formula, symmetry, functional, result
monoclinic trizinc diarsenate, C2/c, r2SCAN, electron mass (along b) 0.35 m_e; electron mass (at 11° from a) 0.36 m_e; electron mass (at 11° from the normal to the ab plane) 0.40 m_e
tetragonal SrYF₅, P4/mmm, r2SCAN, electron mass (in the ab plane) 1.2 m_e; electron mass (along c) 1.4 m_e